Y<sub>2</sub>BaS<sub>4</sub> in Cmcm, #63 was studied in r²SCAN+rVV10 and r²SCAN, where its Fröhlich polaron constant α of conduction electrons equals 1.71, its electron polaron binding energy E<sub>p</sub> equals 61 meV, its electron polaron mass equals 0.71 mₑ, its α<sub>h</sub> equals 2.26, its E<sub>bind</sub> of the hole polaron equals 82 meV and its polaron-renormalized hole effective mass equals 1.4 mₑ.
Zn<sub>6</sub>SeTe<sub>5</sub> in Pmm2, #25 was studied in GGA-PBEsol (remark: doubtful), where its static dielectric constant equals 11.5.